r²SCAN with independent particles and G0W0's gap, at 308 nm gives boron oxyfluoride (BOF) (Pca21) (gap: G0W0, wavelength: 308, thickness: 500) a refractive index at 308 nm, if that lies below the direct gap of 1.44 and a birefringence at 308 nm, if that lies below the direct gap of 0.013.